When Zr2RhZn (space group Fm-3m) is calculated with PBEsol, the volume of the unit cell is 282.3 Å³ and the number of formula units Z is 4.
We ran PBEsol on cubic PbBaO₃ and found that its volume of the unit cell (5 atoms) is 78.38 Å³.
When V5Al3 (space group I-4m2) is calculated with PET-OMAD-S (machine-learned potential), the volume of the unit cell (Z = 2) is 219.0 Å³.
When 3R-MoTe₂ is calculated with rev-vdW-DF2, the volume of the unit cell (hexagonal axes) is 231.7 Å³ and the number of atoms in the cell is 9.
When BiGa₁₆As₁₁P₄ (space group I4̄2m) is calculated with r2SCANh, the volume of the unit cell (64 atoms) is 1436 Å³ and the volume per atom is 22.43 Å³.
When ordered Hg₀.₅Zn₀.₅S₀.₂₅Te₀.₇₅ (space group Cm) is calculated with SevenNet-l3i5 (machine-learned potential), the volume of the unit cell (16 atoms) is 489.5 Å³ and the volume per atom is 30.59 Å³.
When LaAlNb₂O₈ (lanthanum aluminum niobium oxide) (space group Cm) is calculated with r²SCAN, the volume of the unit cell is 347.3 Å³, the number of formula units Z is 2 and the volume per atom is 14.47 Å³.
When CsSc3Te4 (space group P-3m1) is calculated with r²SCAN, the volume of the unit cell (Z = 1) is 248.5 Å³ and the volume per atom is 31.06 Å³.
When Ba₄AgGe (barium silver germanide) (space group C2/c) is calculated with r²SCAN, the volume of the unit cell is 1047 Å³, the number of atoms in the cell is 24 and the volume per atom is 43.64 Å³.
When Mo₂N₃ (molybdenum nitride) (space group P6₃/mmc) is calculated with r2SCAN+rVV10, the volume of the unit cell (Z = 2) is 96.50 Å³.
When Ru (space group Fm3̄m) is calculated with BLYP, the volume of the unit cell (4 atoms) is 58.21 Å³.
When InGaSnCl6 (space group Pna21) is calculated with HSEsol, the volume of the unit cell is 1234 Å³ and the number of formula units Z is 4.
We ran GFN1-xTB (tight binding) on Al₂In₂BAs₂P₃ (space group Cm) and found that its volume of the unit cell (20 atoms) is 417.0 Å³.
When 8H-ZnS (space group P63mc) is calculated with SevenNet-l3i5+D3(BJ) (machine-learned potential), the volume of the unit cell (Z = 8) is 312.1 Å³.
When Li₂CePmSe₄ (lithium cerium promethium selenide) (space group P2/m) is calculated with r²SCAN, the volume of the unit cell is 200.2 Å³ and the number of formula units Z is 1.
We ran r²SCAN on intermetallic UPt₂Au₂ (space group I4/mmm) and found that its volume of the unit cell (10 atoms) is 186.3 Å³ and its volume per atom is 18.63 Å³.